Computed values

compound; space group; method; result
LaMg2Zn2; I4/mmm, No. 139; r2SCAN meta-GGA; cell volume (10 atoms) 229.7 Å³
Ga2AlAs3; Imm2; DFT (PBEsol); "cell volume 276.1 Å³; number of formula units Z 2"
Ge3Si; C2/m, No. 12; Tersoff (force field); "cell volume 702.0 Å³; number of atoms in the cell 32"
ulexite (NaCaB5O6(OH)6·5H2O); -; optB86b-vdW; cell volume (Z = 2) 668.0 Å³